Calculated properties

1. InAg4 (I4/m): r²SCAN volume of the conventional unit cell 181.4 Å³, number of atoms in the cell 10
2. Ba3SiO (Pnma): r²SCAN volume of the conventional unit cell (20 atoms) 618.4 Å³
3. Nb2Ti5 (C2/c): MACE-MPA-0 (machine-learned potential) volume of the conventional unit cell (28 atoms) 488.6 Å³, volume per atom 17.45 Å³
4. Ca2Ti2SO5 (Fmm2): HSE06 volume of the conventional unit cell (40 atoms) 560.5 Å³, volume per atom 14.01 Å³
5. Ge3SiO8 (P3221): r²SCAN volume of the conventional unit cell 479.5 Å³, number of atoms in the cell 36
6. NiFe (Pm-3m): PET-OMat-S (machine-learned potential) volume of the conventional unit cell (2 atoms) 22.89 Å³, volume per atom 11.45 Å³
7. SiSe2 (P6222): PBE volume of the conventional unit cell (Z = 3) 293.7 Å³
8. NaCuH2O2 (P-4m2): MACE-MPA-0 (machine-learned potential) volume of the conventional unit cell 64.28 Å³, number of formula units Z 1
9. Cd3ZnMg2Se2Te4 (C2): r²SCAN volume of the conventional unit cell (24 atoms) 748.0 Å³, volume per atom 31.17 Å³
10. SnSeS (Imma): PBE volume of the conventional unit cell (24 atoms) 631.2 Å³, volume per atom 26.30 Å³
11. Hg3SSe2 (P3m1): PET-OMAD-S (machine-learned potential) volume of the conventional unit cell (12 atoms) 331.4 Å³
12. Cu2Lu3CsTe6 (P-3m1): r²SCAN+rVV10 volume of the conventional unit cell (12 atoms) 365.5 Å³
13. Fe11TiP8O32 (P-1): r²SCAN+U volume of the conventional unit cell 605.8 Å³, number of atoms in the cell 52
14. Ta2Li2P3Cl3 (Amm2): PBE volume of the conventional unit cell 373.4 Å³, number of formula units Z 2
15. In3Al2PSb4 (R3m): PET-OMat-S (machine-learned potential) volume of the conventional unit cell (hexagonal axes) 955.2 Å³, number of formula units Z 3
16. NpNa2F6 (P321): r²SCAN+rVV10 volume of the conventional unit cell (Z = 1) 110.1 Å³, volume per atom 12.23 Å³
17. PdTaHfSi2 (Cm): BEEF-vdW volume of the conventional unit cell (Z = 2) 159.6 Å³
18. Heusler SnRu2Ti (Fm-3m): LDA volume of the conventional unit cell 236.7 Å³, number of formula units Z 4, volume per atom 14.79 Å³
19. Pu2C3-type Y2C3: PET-OMat-S (machine-learned potential) volume of the conventional unit cell (Z = 8) 559.5 Å³
20. CuAu3Sc4 (P4/mmm): r²SCAN volume of the conventional unit cell (Z = 1) 150.7 Å³, volume per atom 18.84 Å³
21. NiFe2Ru (P4/mmm): SevenNet-0 (machine-learned potential) volume of the conventional unit cell 49.98 Å³, number of atoms in the cell 4
22. Zn3Ca5 (I4/mcm): r²SCAN volume of the conventional unit cell 940.2 Å³, number of atoms in the cell 32, volume per atom 29.38 Å³
23. B19 MoRh (Pmma): vdW-DF3-opt1 volume of the conventional unit cell 57.59 Å³, number of formula units Z 2
24. SeTe2 (P1): HSE06+D3 volume of the conventional unit cell 195.3 Å³, number of atoms in the cell 6